Simulation summary

DFT (r2SCAN) predicts that Sr$_{3}$Ag$_{2}$In$_{9}$ (space group Immm) has a volume of the unit cell of 740.0 Å³ and a number of atoms in the cell of 28.

r²SCAN+rVV10 gives K2PrBr5 (space group Pnma) a volume of the unit cell (Z = 4) of 1009 Å³ and a volume per atom of 31.53 Å³.

rVV10+SOC gives CuAl (space group P4/mmm) a volume of the unit cell of 27.11 Å³ and a number of atoms in the cell of 2.

PET-OMat-S (machine-learned potential) predicts that Pt$_{4}$GeSi$_{3}$ (space group Pm) has a volume of the unit cell (8 atoms) of 125.6 Å³.

hybrid DFT (HSE06) gives CdZn$_{3}$O$_{4}$ (space group P3m1) a volume of the unit cell of 103.5 Å³, a number of formula units Z of 1 and a volume per atom of 12.94 Å³.

DFT (r2SCAN) predicts that LiCaAu$_{2}$ (space group Fm$\bar{3}$m) has a volume of the unit cell (16 atoms) of 325.0 Å³.

DFT (PBEsol) predicts that LiPbBi (space group F$\bar{4}$3m) has a volume of the unit cell (12 atoms) of 393.4 Å³.

PET-OMat-S (machine-learned potential) gives Cr$_{3}$Hf$_{4}$ (space group I4/mmm) a volume of the unit cell (14 atoms) of 245.2 Å³.

r²SCAN+rVV10 predicts that NaAgIn2Te4 (space group I-4) has a volume of the unit cell (16 atoms) of 567.2 Å³.

DFT (r2SCAN) predicts that LaRh$_{2}$PtB$_{2}$ (space group Cmmm) has a volume of the unit cell (12 atoms) of 167.6 Å³ and a volume per atom of 13.97 Å³.

DFT (r2SCAN) gives Sr-åkermanite (Sr2MgSi2O7) (space group P-421m) a volume of the unit cell (24 atoms) of 332.2 Å³.

rVV10 gives LaHBrI (space group R3m) a volume of the unit cell (hexagonal axes) of 335.3 Å³ and a number of formula units Z of 3.